Computed values

rhombohedral Ag3IrY4 (R-3m); r2SCAN; D(EF) with spin-orbit interaction: 0.67 per eV per atom
hexagonal GaPdU (P-62m); r2SCAN; D(EF) with spin-orbit interaction: 0.94 per eV per atom
Pd7Te3 (C2/m); r2SCAN; D(EF) with spin-orbit interaction: 0.58 per eV per atom
RuIr5B4 (C2/m); r2SCAN; D(EF) with spin-orbit interaction: 0.30 per eV per atom; cohesive energy with SOC: 6.53 eV atom⁻¹